Calculated properties

## V2GeO6 [C2/m], (100) surface, 20.6 Å film
vdW-DF2 results
computed VBM–CBM gap: 0.00 eV

## skutterudite cobalt triantimonide
DFT (r2SCAN) results
Co root mean square displacement (1D RMSD) at 0 K: 0.037 angstrom
Sb root mean square displacement (1D RMSD) at 0 K: 0.034 angstrom

## 1L MoSe$_{2}$ supported on Re(10-10)
r2SCAN+rVV10 results
work of separation without relaxation: 1.504 J/m2
vertical distance between the monolayer and the surface: 2.38 angstrom
work function Φ of the contact: 4.853 eV
vacuum level change (sheet-covered minus bare surface): -0.361 eV

## silver copper sulfide [No. 62], fluorine dopant on a sulfur site
hybrid DFT (HSE06) results
(1+/1-) thermodynamic transition level above the valence band edge: 0.62 eV
(1+/1-) thermodynamic transition level below the conduction band edge: 0.60 eV

## niobium nickel boride (NbNi$_{2}$B$_{2}$) [No. 36]
DFT (r2SCAN) results
electron occupation of the 4d subshell per niobium atom: 4.1
band center ε_4d − E$_{F}$ of occupied Nb states: -3.14 eV
electron occupation of the 3d subshell per nickel atom: 8.7
band center ε_3d − E$_{F}$ of occupied Ni states: -2.73 eV
electron occupation of the 2p subshell per boron atom: 2.7
band center ε_2p − E$_{F}$ of occupied B states: -4.47 eV

## Cd$_{2}$Rb$_{2}$OSe$_{2}$ [No. 12], neutral vacant rubidium site, 28-site supercell
hybrid DFT (HSE06) results
computed widest band gap in the vicinity of the Fermi level: 2.400 eV
computed energy of the lowest unoccupied state relative to the highest occupied state: 0.000 eV

## manganese tin oxide (Mn$_{2}$SnO$_{6}$) [No. 162]
r2SCAN+rVV10 results
atomic volume: 9.9 Å^3/atom

## AlGeP [No. 156]
HSE06 + spin-orbit coupling results
undoped electrical conductivity over relaxation time along the a axis at 600 K: 8.3e-05 ×10¹⁸ per Ω m s
undoped electrical conductivity over relaxation time along the a axis at 900 K: 0.0073 ×10¹⁸ per Ω m s
c-axis electrical conductivity per relaxation time σ/τ of the undoped material at 600 K: 4e-05 ×10¹⁸ per Ω m s
c-axis electrical conductivity per relaxation time σ/τ of the undoped material at 900 K: 0.0035 ×10¹⁸ per Ω m s

## UGdH$_{2}$I$_{4}$ [No. 187], 600 K
r2SCAN+rVV10 results
median group velocity v$_{g}$ of the heat carriers in the direction of maximum thermal conductivity: 1.5 km s⁻¹
median heat-carrier lifetime in the most thermally conductive direction: 8.9 ps

## tantalum disulfide [No. 166], at 4 GPa
vdW-DF-cx results
density of states within about 0.2 eV of the Fermi energy: 0.466 states/eV per atom
avg. Fermi velocity v$_{F}$: 5.608 10⁵ m/s

## AgBS2 [C2/c], (001) surface, 4.6 Å film
DFT-LDA results
surface ionization potential (IP): 6.30 eV

## PtNiZn$_{2}$Y$_{2}$Ge$_{4}$ [No. 21]
HSE03 results
density of states within about 0.4 eV of the Fermi energy: 0.190 states/eV per atom
enthalpy of mixing ΔH$_{mix}$ from the I-4m2 end members YZnNiGe$_{2}$ and YZnPtGe$_{2}$: -5.418 meV atom⁻¹

## CoSbTe [Pmn21]
DFT (r2SCAN) results
formation energy: -0.18 eV atom⁻¹

## P-31m Ta$_{2}$N(10-10)/F-43m GaP(110) interface
r2SCAN+rVV10 results
remark: this method failed a lab check: work of separation
interfacial work of separation: 2.19 J/m2

## lanthanum palladium silicide (LaPd$_{6}$Si$_{4}$) [No. 187]
DFT (r2SCAN) results
average Bader charge of La: 1.59 e
average Bader charge of Pd: -0.54 e
average Bader charge of Si: 0.42 e

## Al$_{4}$GaSb$_{2}$N$_{3}$ [No. 5]
DFT (PBEsol) results
frequency of the lowest Γ-point optical mode (negative values denote imaginary frequencies): -86.49 cm-1

## RhAsS [No. 29], (010)-oriented surface, 5.8 Å thick
hybrid DFT (HSE06) results
computed minimum direct band gap: 0.878 eV

## rhenium silicide (Re$_{4}$Si$_{7}$) [No. 8]
r2SCAN+rVV10 results
atomic volume: 13.6 Å^3/atom

## SrBa$_{3}$N$_{4}$Br$_{2}$ [No. 1], using the Ba$_{3}$SrN$_{4}$I$_{2}$ cell parameters
DFT (PBEsol) results
frequency of the lowest Γ-point optical mode (negative values denote imaginary frequencies): 48.57 cm-1

## terbium manganese silicide (TbMn$_{2}$Si$_{2}$) [No. 139]
DFT (r2SCAN) results
unscreened intraband plasma energy: 2.31 eV
lowest bulk plasmon energy: 17.34 eV
solar absorptivity of the opaque material: 49 %
luminous transmittance of a 10 nm thick film: 27 %
⟨ε$_{2}$^inter⟩ (800–2500 nm): 26

## Sc$_{2}$HfIn intermetallic [No. 123], (110)-oriented surface, 4.6 Å thick
DFT (r2SCAN) results
work function: 3.71 eV

## magnesium indium sulfide (Mg$_{3}$In$_{2}$S$_{6}$) [No. 146], p-type transport
r2SCAN + spin-orbit coupling results
thermopower S with 1e+18 carriers/cm³ at 300 K: 618 μV K⁻¹
thermopower S with 1e+19 carriers/cm³ at 300 K: 420 μV K⁻¹
thermopower S with 1e+20 carriers/cm³ at 300 K: 229 μV K⁻¹
thermopower S with 1e+21 carriers/cm³ at 300 K: 78 μV K⁻¹

## SnHfS2Se2 [C2/m]
rev-vdW-DF2 results
density of states within about 0.2 eV of the Fermi energy: 0.232 states/eV per atom

## potassium sodium tin fluoride (KNaSnF$_{6}$) [No. 149]
SevenNet-0 (machine-learned potential) results
frequency of the lowest Γ-point optical mode (negative values denote imaginary frequencies): 65.32 cm-1